First-principles data

RhSc₂Si (No. 38) was studied in r2SCAN, where its bulk modulus equals 104 GPa.
Within r2SCAN, GaIn₂Ca₃ (No. 164) is found to have a shear modulus of 24.3 GPa, a Young's modulus of 60.4 GPa, a Poisson ratio of 0.24, a density of 4.31 g/cm³, a hydrostatic bulk modulus of 39.3 GPa and a universal anisotropy index of 2.4.
Hf₂Sr₃O₇ (No. 68) was studied in r2SCAN+rVV10, where its net moment equals 0.00 μB per atom.
C₄H₇AgN₂O₃ (No. 20) was studied in r2SCAN+rVV10, where its energy of formation equals -0.48 eV per atom.